DFT results

Compound  Space group  Theory  Result
HfZrPt  Pnma  r²SCAN  C11 145 GPa; C12 116 GPa; C13 132 GPa; C22 196 GPa; C23 131 GPa; C33 229 GPa
Ca2Ni3IrAs4  P-4m2  r²SCAN  C11 161 GPa; C12 83.4 GPa; C13 93.3 GPa; C33 199 GPa; C44 52.3 GPa; C66 35.0 GPa
manganese distannide  Fddd  r²SCAN  C11 96.2 GPa; C12 33.3 GPa; C13 29.3 GPa; C22 104 GPa; C23 22.1 GPa; C33 119 GPa
Ba5Mo2O10  Cc  r2SCAN+U  C46 2.6 GPa
K2Sc2As2O  I4/mmm  r²SCAN  C11 125 GPa; C12 52.6 GPa; C13 12.5 GPa; C33 48.2 GPa; C44 15.7 GPa; C66 73.8 GPa
CuScHfSe4  Imma  r²SCAN  C44 37.2 GPa; C55 38.0 GPa; C66 22.9 GPa
K2SrCdSb2  Pmc2_1  r2SCAN+rVV10  C11 56.7 GPa; C12 19.5 GPa; C13 16.6 GPa; C22 49.0 GPa; C23 13.6 GPa; C33 42.8 GPa
Rb4Tc6S13  C2/c  r²SCAN  C11 38.1 GPa; C12 22.9 GPa; C13 21.2 GPa; C22 53.0 GPa; C23 13.8 GPa; C33 53.7 GPa
C8H8FNO  Cc  r2SCAN+rVV10  C46 -2.0 GPa
MgGa2O4  P4122  r²SCAN  C11 350 GPa; C12 91.6 GPa; C13 151 GPa; C33 290 GPa; C44 130 GPa; C66 70.1 GPa
ZnGaAl14  Amm2  r²SCAN  C44 37.5 GPa; C55 29.7 GPa; C66 31.1 GPa
Ca2Pd3CuGa4  P-4m2  r²SCAN  C11 114 GPa; C12 63.6 GPa; C13 90.0 GPa; C33 112 GPa; C44 23.1 GPa; C66 15.9 GPa
Sr3Pd2Sb4  C2/m  r2SCAN+rVV10  C46 -2.2 GPa
Sc5O7  C2/m  r²SCAN  C11 361 GPa; C12 102 GPa; C13 136 GPa; C22 390 GPa; C23 95.8 GPa; C33 319 GPa
ScHfZr6  Amm2  r²SCAN  C44 53.1 GPa; C55 40.9 GPa; C66 41.6 GPa
YCuS2  Pnma  r²SCAN  C44 23.7 GPa; C55 42.8 GPa; C66 24.1 GPa
Y2ZrAs3  I4/mmm  r²SCAN  C11 173 GPa; C12 80.7 GPa; C13 28.2 GPa; C33 230 GPa; C44 48.2 GPa; C66 96.8 GPa
Ta2NbWB4  Amm2  r²SCAN  C44 247 GPa; C55 208 GPa; C66 270 GPa
β-SbO2  C2/c  r²SCAN  C44 107 GPa; C55 78.5 GPa; C66 62.4 GPa; C15 -28.6 GPa; C25 -4.0 GPa; C35 -54.6 GPa
ZrCoZn4  Pmma  r²SCAN  C11 133 GPa; C12 109 GPa; C13 96.0 GPa; C22 189 GPa; C23 62.9 GPa; C33 190 GPa
Ca3Zn4In2  C2/m  r²SCAN  C11 82.1 GPa; C12 33.0 GPa; C13 29.0 GPa; C22 110 GPa; C23 24.9 GPa; C33 79.5 GPa
BaZnS2  Pnma  r2SCAN+rVV10  C44 49.4 GPa; C55 15.9 GPa; C66 27.7 GPa
Cr5Rh6Pt  Immm  r²SCAN  C11 300 GPa; C12 155 GPa; C13 140 GPa; C22 301 GPa; C23 158 GPa; C33 304 GPa
C11H10N2O4  P-1  r2SCAN+rVV10  C11 39.8 GPa; C12 1.6 GPa; C13 10.6 GPa; C22 46.7 GPa; C23 7.1 GPa; C33 16.2 GPa
Rb2Gd4Cu4S9  C2/m  r²SCAN  C11 94.9 GPa; C12 41.5 GPa; C13 35.7 GPa; C22 123 GPa; C23 22.3 GPa; C33 105 GPa
KMn(CN)3  P21/c  r²SCAN  C44 9.7 GPa; C55 6.6 GPa; C66 22.0 GPa; C15 0.5 GPa; C25 1.8 GPa; C35 -3.4 GPa
C11H14BrNO3S  P-1  r2SCAN+rVV10  C44 4.3 GPa; C55 4.7 GPa; C66 7.9 GPa; C14 2.0 GPa; C15 0.3 GPa; C16 -0.4 GPa
CaTi(PO4)2  P-3m1  r²SCAN  C11 220 GPa; C12 127 GPa; C13 37.8 GPa; C33 120 GPa; C44 59.2 GPa; C14 17.5 GPa
CoSc2TiO6  R3  r2SCAN+U  C15 -1.6 GPa
PZT 75/25  Pm  r²SCAN  C11 152 GPa; C12 98.8 GPa; C13 110 GPa; C22 243 GPa; C23 78.1 GPa; C33 187 GPa
Zr2NiSi  P2_1/m  r²SCAN  C44 94.8 GPa; C55 67.4 GPa; C66 88.5 GPa; C15 -6.1 GPa; C25 -10.4 GPa; C35 14.9 GPa
C5H6AgN3O2  Fdd2  r2SCAN+rVV10  C44 5.0 GPa; C55 14.8 GPa; C66 12.5 GPa